Computed values

## Na5Hf2F13 (space group C2/m), electrons
HSE06 + spin-orbit coupling results
peak τ-scaled power factor σS²/τ at 600 K: 8.5 ×10¹⁰ W/(m K² s)
peak τ-scaled power factor σS²/τ at 900 K: 13 ×10¹⁰ W/(m K² s)

## C10H10Br2HgN6O2 (space group No. 2)
r2SCAN+rVV10 results
Hg 5d orbital occupancy per atom: 10
mercury 5d band centre (filled states only, valence band top at zero): -5.58 eV
C 2p orbital occupancy per atom: 2.3
carbon 2p band centre (filled states only, valence band top at zero): -5.62 eV
O 2p orbital occupancy per atom: 4.7
oxygen 2p band centre (filled states only, valence band top at zero): -3.20 eV

## WZnGa2 (space group I-4m2)
r2SCAN meta-GGA results
remark: doubtful: differences from other cells or methods may come from unequal k-meshes, smearings or other settings
B_0: 165 GPa

## (001)-oriented Zr2Pd2GaBi surface (space group No. 122), outermost layer 2 Pd, subsurface Zr, from the bulk band edges
r2SCAN meta-GGA results
VBM depth below vacuum: 4.33 eV